Calculated properties

When carbon interstitial migration in garnet Al5Y3O12 (q = -2) is calculated with CCSD(T) embedded in RPA+ (remark: this method missed its lab check), the barrier to long-range migration in 3D is 1.46 eV. We ran r2SCAN on Ir2RhTi4 [R-3m] and found that its D(EF) with spin-orbit interaction is 0.56 per eV per atom and its cohesive energy Ec including the spin-orbit interaction is 6.04 eV atom⁻¹. When Zn2Ba3O5 [Ccce] is calculated with r2SCAN, the V/N is 17 Å³/atom. When Cs3TeO4F [P-43m] is calculated with r2SCAN+rVV10, the electron density-of-states effective mass is 0.70 m0, the 300 K effective density of conduction-band states NC is 1.5e+19 cm⁻³, the energy separation to the next conduction band is 2.95 eV, the hole effective mass is 3.4 m0, the effective hole mass for density of states calculations is 22 m0 and the NV (300 K) is 2.6e+21 cm⁻³. We ran r2SCAN on AlCrLa2O6 [P4/mmm] (remark: not the ground state) and found that its ΔHf is -3.4 eV atom⁻¹. We ran r2SCAN on Rh8CaSr3 [R3m] and found that its net magnetic moment μ is 0.2 Bohr magnetons per atom. When SnMnTeO6 [P-31c] (for T = 600 K) is calculated with r2SCAN+U, the κ_lat is 3.8 W/m-K, the monoisotopic lattice thermal conductivity is 3.8 W/m-K, the lattice thermal conductivity at a crystallite size of 100 nm is 3.0 W/m-K, the lattice thermal diffusivity αL is 1.2 mm²/s, the isochoric heat capacity per unit volume is 3.11 MJ/(m³ K) and the heat-capacity-weighted mean anharmonic linewidth relative to frequency (%) is 2.9. When Sb on Ge's site next to Sb on Ge's site in diamond-cubic Ge [Fd-3m] is calculated with HSE06, the binding energy (positive = bound) for (Sb_Ge-Sb_Ge)⁺² formed from Sb_Ge⁺¹ + Sb_Ge⁺¹ is -0.43 eV and the binding energy (positive = bound) for (Sb_Ge-Sb_Ge)⁰ formed from Sb_Ge⁺¹ + Sb_Ge⁺¹ + 2 e⁻ is -0.21 eV.